Calculated properties

Si4Ta3Zr3 (No. 38) by LAK -> density of states N(E) averaged over approximately EF ± 0.2 eV 0.282 states/eV per atom
CrTiV2 (110) surface (No. 123), film 6.2 angstroms in thickness by HSE06 -> density of states N(E) averaged over approximately EF ± 0.2 eV 0.727 states/eV per atom
Hg3Ni4Si (No. 123), P = 9 GPa by revTPSS -> density of states N(E) averaged over approximately EF ± 0.2 eV 0.439 states/eV per atom
AuLiNb (No. 67), P = 6 GPa by r²SCAN -> density of states N(E) averaged over approximately EF ± 0.2 eV 0.479 states/eV per atom
Nb2PtTa2 (No. 8), +2.4% uniaxial strain parallel to [010] by BEEF-vdW -> density of states N(E) averaged over approximately EF ± 0.2 eV 0.840 states/eV per atom, energy relative to the unstrained structure 4.527 meV/atom, tension-positive uniaxial stress 3.460 GPa
Zr4FeCu3 (P4/mmm), (110) surface, 6.8 Å film by r²SCAN -> density of states N(E) averaged over approximately EF ± 0.2 eV 0.851 states/eV per atom, spin polarisation near the Fermi level 10.70 %, maximum site-projected spin moment 2.059 μ_B
IrRu (No. 164), -1% (0001) biaxial strain by WC (remark: doubtful: the average over energy may be far from the value at the Fermi level itself, and can even change the other way) -> density of states N(E) averaged over approximately EF ± 0.2 eV 0.886 states/eV per atom
LiS8 (P-1), at 4.5 GPa by SCAN+rVV10 -> density of states N(E) averaged over approximately EF ± 0.2 eV 0.226 states/eV per atom
AlNi2Ti (No. 225), +0.8% (001) biaxial strain by LDA -> density of states N(E) averaged over approximately EF ± 0.2 eV 0.848 states/eV per atom, mean Fermi speed 2.969 10⁵ m/s, energy relative to the unstrained structure 0.927 meV/atom, average in-plane stress (tensile positive) 1.620 GPa
Au2Zn3 (No. 166) by vdW-DF-C09 -> density of states N(E) averaged over approximately EF ± 0.2 eV 0.205 states/eV per atom
Ag2F3 (No. 167), R-3 before relaxation by GGA-PBEsol -> density of states N(E) averaged over approximately EF ± 0.2 eV 0.467 states/eV per atom, energy difference ΔE with respect to the R-3c phase 0.00 meV/atom
RuTa2W2 (No. 139) by r²SCAN -> density of states N(E) averaged over approximately EF ± 0.2 eV 0.679 states/eV per atom, Drude plasma energy ħω_p averaged over directions 4.737 eV, ħω_p,ab 5.004 eV, intraband plasma energy for polarisation parallel to the c axis 4.151 eV, directionally averaged resistivity–mean free path product 11.97 10⁻¹⁶ Ω m², basal-plane ρλ 10.57 10⁻¹⁶ Ω m²
CdLaPd2 (No. 166) by WC -> density of states N(E) averaged over approximately EF ± 0.2 eV 0.529 states/eV per atom, mean Fermi speed 4.942 10⁵ m/s
CSiSn2 (No. 156) by r²SCAN -> density of states N(E) averaged over approximately EF ± 0.2 eV 0.135 states/eV per atom
AlAuLa (No. 12) by GGA-PBEsol -> density of states N(E) averaged over approximately EF ± 0.2 eV 0.581 states/eV per atom, shear modulus (VRH average) 20.45 GPa, VRH-averaged elastic modulus E 54.69 GPa, Drude plasma energy ħω_p averaged over directions 3.225 eV, directionally averaged resistivity–mean free path product 21.72 10⁻¹⁶ Ω m², ν_VRH 0.337
Nb3W4 (No. 166) by SCAN -> density of states N(E) averaged over approximately EF ± 0.2 eV 0.453 states/eV per atom